{"formula": "BaCu2BiSb", "sg": "#129", "xc": "r2SCAN+rVV10", "interband imaginary permittivity ε″ at 0.5 eV": 39, "interband imaginary permittivity ε″ at 0.75 eV": 21, "interband imaginary permittivity ε″ at 1 eV": 12, "interband imaginary permittivity ε″ at 1.25 eV": 6.7, "interband imaginary permittivity ε″ at 1.5 eV": 4.9, "interband imaginary permittivity ε″ at 2 eV": 10}
{"formula": "spinel CuAl5S8", "xc": "r2SCAN", "specific heat cv at 298 K [J g⁻¹ K⁻¹]": 0.656}
{"formula": "TiVO4", "sg": "#109", "xc": "r2SCAN+D3(BJ)", "remark": "doubtful: it includes the strain energy of another functional's geometry", "formation enthalpy [eV atom⁻¹]": -3.0}
{"formula": "Ca2FeTa2O8", "sg": "C2/c", "xc": "r2SCAN+U", "c-axis hole effective mass [mₑ]": 17, "mh* (∥ b) [mₑ]": 49}
{"formula": "AlAs(100) grown on GaAs(100), lattice match 2", "xc": "r2SCAN+rVV10", "minimum distance across the interface [Å]": 2.44, "interface dipole energy [eV]": 0.07}
{"formula": "Ti2Co2RhIrAl2", "sg": "#115", "xc": "r2SCAN", "shear modulus [GPa]": 104, "Young's modulus [GPa]": 266, "Poisson's coefficient ν": 0.28, "mass density [g/cc]": 8.73, "incompressibility K [GPa]": 199, "AU": 0.36}
{"formula": "Fe2CoPt", "sg": "#139", "xc": "WC", "magnetic moment per atom [μB per atom]": 1.8}
{"formula": "HfZrCoNi", "sg": "#216", "xc": "r2SCAN", "volume-normalised absorption cross-section of a small spherical particle in water over 400–700 nm [μm²/μm³]": 15, "volume-normalised absorption cross-section of a small spherical particle in water over 700–1350 nm [μm²/μm³]": 6.7}
{"formula": "LaVI5O16", "sg": "#14", "xc": "PBE+D3", "cell parameter a [Å]": 7.487, "b-axis lattice constant [Å]": 18.158, "lattice parameter c [Å]": 12.595, "lattice parameter β [°]": 124.31}
{"formula": "Rb2TlFeCl6", "sg": "#166", "xc": "HSE06", "theoretical minimum direct band gap [eV]": 2.29, "theoretical electronic band gap Eg with SOC included [eV]": 2.23}
{"formula": "Sr2P", "sg": "#166", "xc": "r2SCAN+rVV10", "volume magnetization μ0M [T]": 0.077, "spin polarization ratio at the Fermi level [%]": 33}
{"formula": "Bi2TiO5", "sg": "#36", "xc": "r2SCAN", "remark": "signs depend on the cell's orientation", "electronic contribution to the Pockels coefficient r42 [pm/V]": 0.51, "electronic contribution to the Pockels coefficient r23 [pm/V]": 0.51, "electronic contribution to the Pockels coefficient r13 [pm/V]": 0.39, "electronic contribution to the Pockels coefficient r51 [pm/V]": 0.39, "electronic contribution to the Pockels coefficient r33 [pm/V]": -0.49}